Computed values

When ScTiSi (space group P-62m) is calculated with r²SCAN, the formation energy is -0.67 eV per atom.